YCuOSe [P4/nmm, #129] was studied in r²SCAN with spin–orbit coupling, where its undoped Seebeck coefficient (900 K) equals -595 μV/K.
Within HSE06 with spin–orbit coupling, BaSn [Cmcm, #63] is found to have a undoped Seebeck coefficient (a, 300 K) of 5 μV/K, a undoped Seebeck coefficient (a, 600 K) of 15 μV/K, a undoped Seebeck coefficient (a, 900 K) of 25 μV/K, a undoped Seebeck coefficient (b, 300 K) of -48 μV/K, a undoped Seebeck coefficient (b, 600 K) of -96 μV/K and a undoped Seebeck coefficient (b, 900 K) of -132 μV/K.
Within r²SCAN with spin–orbit coupling, Hg4TeSeS2 [I-42m] (remark: The undoped crystal's own electrons and holes change the coefficient by 10 μV/K or more up to 10¹⁹ per cm³ at 300 K, up to 10²⁰ at 600 K and up to 10²⁰ at 900 K, and the second set's often at heavier doping and lower temperature too. Those values, of which some even have their sign reversed, hang on the gap, and on giving electrons and holes the same relaxation time. r2SCAN usually makes a gap too narrow) is found to have a undoped Seebeck coefficient (300 K) of -60 μV/K, a undoped Seebeck coefficient (600 K) of -49 μV/K and a undoped Seebeck coefficient (900 K) of -39 μV/K.
Within r²SCAN with spin–orbit coupling, La₃WN₅ [I4/mcm, #140] (remark: The undoped crystal's own electrons and holes change the coefficient by 10 μV/K or more up to 10¹⁸ per cm³ at 900 K, and the second set's often at heavier doping and lower temperature too. Those values hang on the gap, and on giving electrons and holes the same relaxation time. r2SCAN usually makes a gap too narrow. HSE06 gives these bands a gap of 1.57 eV) is found to have a undoped Seebeck coefficient (a, 600 K) of 366 μV/K, a undoped Seebeck coefficient (a, 900 K) of 299 μV/K, a undoped Seebeck coefficient (c, 600 K) of -638 μV/K and a undoped Seebeck coefficient (c, 900 K) of -410 μV/K.
Mo₂Se₃S [P3m1, #156] was studied in r²SCAN with spin–orbit coupling (remark: The undoped crystal's own electrons and holes change the coefficient by 10 μV/K or more up to 10¹⁹ per cm³ at 900 K, and the second set's often at heavier doping and lower temperature too. Those values hang on the gap, and on giving electrons and holes the same relaxation time. r2SCAN usually makes a gap too narrow. HSE06 gives these bands a gap of 1.19 eV), where its undoped Seebeck coefficient (a, 600 K) equals -172 μV/K, its undoped Seebeck coefficient (a, 900 K) equals -82 μV/K and its undoped Seebeck coefficient (c, 900 K) equals -252 μV/K.
Within HSE06 with spin–orbit coupling, Sr₃SnSe₄ [Pmm2, #25] is found to have a undoped Seebeck coefficient (600 K) of -83 μV/K and a undoped Seebeck coefficient (900 K) of -58 μV/K.
Within r²SCAN with spin–orbit coupling, Cu₂HgSnSe₂S₂ [C2, #5] (remark: The undoped crystal's own electrons and holes change the coefficient by 10 μV/K or more up to 10¹⁹ per cm³ at 300 K, up to 10²⁰ at 600 K and up to 10²⁰ at 900 K, and the second set's often at heavier doping and lower temperature too. Those values, of which some even have their sign reversed, hang on the gap, and on giving electrons and holes the same relaxation time. r2SCAN can close a real gap. HSE06 gives these bands a gap of 0.49 eV) is found to have a undoped Seebeck coefficient (third, 300 K) of -63 μV/K, a undoped Seebeck coefficient (third, 600 K) of -45 μV/K and a undoped Seebeck coefficient (third, 900 K) of -49 μV/K.
Within r²SCAN with spin–orbit coupling, Cu₂ZnSnTe₂Se₂ [C2, #5] (remark: The undoped crystal's own electrons and holes change the coefficient by 10 μV/K or more up to 10¹⁹ per cm³ at 300 K, up to 10²⁰ at 600 K and up to 10²⁰ at 900 K, and the second set's often at heavier doping and lower temperature too. Those values, of which some even have their sign reversed, hang on the gap, and on giving electrons and holes the same relaxation time. r2SCAN usually makes a gap too narrow. HSE06 gives these bands a gap of 0.50 eV) is found to have a undoped Seebeck coefficient (third, 300 K) of -109 μV/K, a undoped Seebeck coefficient (third, 600 K) of -62 μV/K and a undoped Seebeck coefficient (third, 900 K) of -20 μV/K.
Within HSE06 with spin–orbit coupling, NaMgSb [P4/nmm, #129] is found to have a undoped Seebeck coefficient (900 K) of -190 μV/K.
Li₃YBi₂ [P-3m1, #164] was studied in HSE06 with spin–orbit coupling, where its undoped Seebeck coefficient (a, 300 K) equals -31 μV/K, its undoped Seebeck coefficient (a, 600 K) equals -46 μV/K, its undoped Seebeck coefficient (a, 900 K) equals -50 μV/K, its undoped Seebeck coefficient (c, 300 K) equals 1 μV/K, its undoped Seebeck coefficient (c, 600 K) equals 14 μV/K and its undoped Seebeck coefficient (c, 900 K) equals 29 μV/K.
HgZnTe₂ [Pmn2₁, #31] was studied in r²SCAN with spin–orbit coupling (remark: The undoped crystal's own electrons and holes change the coefficient by 10 μV/K or more up to 10¹⁸ per cm³ at 600 K and up to 10¹⁹ at 900 K, and the second set's often at heavier doping and lower temperature too. Those values, of which some even have their sign reversed, hang on the gap, and on giving electrons and holes the same relaxation time. r2SCAN usually makes a gap too narrow. HSE06 gives these bands a gap of 0.69 eV), where its undoped Seebeck coefficient (300 K) equals -408 μV/K, its undoped Seebeck coefficient (600 K) equals -211 μV/K and its undoped Seebeck coefficient (900 K) equals -144 μV/K.
Li₅Pt₂H₉ [I4/mcm, #140] was studied in r²SCAN with spin–orbit coupling (remark: The undoped crystal's own electrons and holes change the coefficient by 10 μV/K or more up to 10¹⁹ per cm³ at 300 K, up to 10²⁰ at 600 K and up to 10²⁰ at 900 K, and the second set's often at heavier doping and lower temperature too. Those values, of which some even have their sign reversed, hang on the gap, and on giving electrons and holes the same relaxation time. r2SCAN usually makes a gap too narrow. HSE06 gives these bands a gap of 0.78 eV), where its undoped Seebeck coefficient (a, 300 K) equals -184 μV/K, its undoped Seebeck coefficient (a, 600 K) equals -102 μV/K, its undoped Seebeck coefficient (a, 900 K) equals -89 μV/K, its undoped Seebeck coefficient (c, 300 K) equals -178 μV/K, its undoped Seebeck coefficient (c, 600 K) equals -131 μV/K and its undoped Seebeck coefficient (c, 900 K) equals -124 μV/K.
CsAgCl3 [I4/mmm] was studied in r²SCAN with spin–orbit coupling (remark: The undoped crystal's own electrons and holes change the coefficient by 10 μV/K or more up to 10²¹ per cm³ at 300 K, up to 10²¹ at 600 K and up to 10²¹ at 900 K, and the second set's often at heavier doping and lower temperature too. Those values, of which some even have their sign reversed, hang on the overlap, and on giving electrons and holes the same relaxation time. r2SCAN can close a real gap. HSE06 gives these bands no gap), where its undoped Seebeck coefficient (a, 300 K) equals -11 μV/K, its undoped Seebeck coefficient (a, 600 K) equals -20 μV/K, its undoped Seebeck coefficient (a, 900 K) equals -19 μV/K, its undoped Seebeck coefficient (c, 300 K) equals 2 μV/K, its undoped Seebeck coefficient (c, 600 K) equals 2 μV/K and its undoped Seebeck coefficient (c, 900 K) equals 3 μV/K.
CuPSe [Pnma, #62] was studied in r²SCAN with spin–orbit coupling (remark: The undoped crystal's own electrons and holes change the coefficient by 10 μV/K or more up to 10²¹ per cm³ at 300 K, up to 10²¹ at 600 K and up to 10²¹ at 900 K, and the second set's often at heavier doping and lower temperature too. Those values, of which some even have their sign reversed, hang on the overlap, and on giving electrons and holes the same relaxation time. r2SCAN can close a real gap), where its undoped Seebeck coefficient (c, 300 K) equals 11 μV/K, its undoped Seebeck coefficient (c, 600 K) equals 52 μV/K and its undoped Seebeck coefficient (c, 900 K) equals 86 μV/K.
Within r²SCAN with spin–orbit coupling, CrW₃O₁₂ [P1, #1] is found to have a undoped Seebeck coefficient (best conducting, 900 K) of 765 μV/K, a undoped Seebeck coefficient (second, 900 K) of 296 μV/K and a undoped Seebeck coefficient (third, 900 K) of 361 μV/K.
Ge₃SeS₂ [P2₁/m, #11] was studied in r²SCAN with spin–orbit coupling (remark: The undoped crystal's own electrons and holes change the coefficient by 10 μV/K or more up to 10¹⁸ per cm³ at 600 K and up to 10¹⁹ at 900 K, and the second set's often at heavier doping and lower temperature too. Those values, of which some even have their sign reversed, hang on the gap, and on giving electrons and holes the same relaxation time. r2SCAN usually makes a gap too narrow. HSE06 gives these bands a gap of 0.88 eV), where its undoped Seebeck coefficient (best conducting, 300 K) equals -520 μV/K, its undoped Seebeck coefficient (best conducting, 600 K) equals -282 μV/K, its undoped Seebeck coefficient (best conducting, 900 K) equals -212 μV/K, its undoped Seebeck coefficient (second, 300 K) equals -769 μV/K, its undoped Seebeck coefficient (second, 600 K) equals -373 μV/K and its undoped Seebeck coefficient (second, 900 K) equals -229 μV/K.
rhodium phosphate [Imma, #74] was studied in r²SCAN with spin–orbit coupling (remark: The undoped crystal's own electrons and holes change the coefficient by 10 μV/K or more up to 10¹⁸ per cm³ at 900 K, and the second set's often at heavier doping and lower temperature too. Those values hang on the gap, and on giving electrons and holes the same relaxation time. r2SCAN usually makes a gap too narrow. HSE06 gives these bands a gap of 3.14 eV), where its undoped Seebeck coefficient (900 K) equals -675 μV/K.
Within r²SCAN with spin–orbit coupling, W₃MoSe₈ [P-6m2, #187] (remark: The undoped crystal's own electrons and holes change the coefficient by 10 μV/K or more up to 10¹⁸ per cm³ at 900 K, and the second set's often at heavier doping and lower temperature too. Those values hang on the gap, and on giving electrons and holes the same relaxation time. r2SCAN usually makes a gap too narrow. HSE06 gives these bands a gap of 1.30 eV) is found to have a undoped Seebeck coefficient (600 K) of -90 μV/K.
Within r²SCAN with spin–orbit coupling, AgZn2GaSe4 [Pm] (remark: The undoped crystal's own electrons and holes change the coefficient by 10 μV/K or more up to 10¹⁹ per cm³ at 300 K, up to 10²⁰ at 600 K and up to 10²⁰ at 900 K, and the second set's often at heavier doping and lower temperature too. Those values, of which some even have their sign reversed, hang on the gap, and on giving electrons and holes the same relaxation time. r2SCAN usually makes a gap too narrow. HSE06 gives these bands a gap of 0.53 eV) is found to have a undoped Seebeck coefficient (best conducting, 300 K) of 2 μV/K, a undoped Seebeck coefficient (best conducting, 600 K) of 1 μV/K, a undoped Seebeck coefficient (best conducting, 900 K) of -9 μV/K, a undoped Seebeck coefficient (second, 300 K) of -130 μV/K, a undoped Seebeck coefficient (second, 600 K) of -122 μV/K and a undoped Seebeck coefficient (second, 900 K) of -120 μV/K.
iridium trifluoride [R-3c, #167] was studied in r²SCAN with spin–orbit coupling (remark: The undoped crystal's own electrons and holes change the coefficient by 10 μV/K or more up to 10¹⁸ per cm³ at 900 K, and the second set's often at heavier doping and lower temperature too. Those values hang on the gap, and on giving electrons and holes the same relaxation time. r2SCAN usually makes a gap too narrow. HSE06 gives these bands a gap of 3.11 eV), where its undoped Seebeck coefficient (900 K) equals -560 μV/K.
Sc₂Se₂S [C2/m, #12] was studied in HSE06 with spin–orbit coupling, where its undoped Seebeck coefficient (900 K) equals -128 μV/K.
Tl₂HgSiSe₄ [I-42m, #121] was studied in r²SCAN with spin–orbit coupling (remark: The undoped crystal's own electrons and holes change the coefficient by 10 μV/K or more up to 10¹⁸ per cm³ at 900 K, and the second set's often at heavier doping and lower temperature too. Those values hang on the gap, and on giving electrons and holes the same relaxation time. r2SCAN usually makes a gap too narrow. HSE06 gives these bands a gap of 1.10 eV), where its undoped Seebeck coefficient (600 K) equals -191 μV/K and its undoped Seebeck coefficient (900 K) equals -204 μV/K.
CuInZrS₃ [Cmcm, #63] was studied in HSE06 with spin–orbit coupling, where its undoped Seebeck coefficient (600 K) equals 170 μV/K and its undoped Seebeck coefficient (900 K) equals 109 μV/K.
Within r²SCAN with spin–orbit coupling, niobium(III) oxide [R-3, #148] (remark: The undoped crystal's own electrons and holes change the coefficient by 10 μV/K or more up to 10¹⁸ per cm³ at 300 K, up to 10²⁰ at 600 K and up to 10²⁰ at 900 K, and the second set's often at heavier doping and lower temperature too. Those values hang on the gap, and on giving electrons and holes the same relaxation time. r2SCAN usually makes a gap too narrow. HSE06 gives these bands a gap of 0.49 eV) is found to have a undoped Seebeck coefficient (300 K) of 285 μV/K, a undoped Seebeck coefficient (600 K) of 180 μV/K and a undoped Seebeck coefficient (900 K) of 133 μV/K.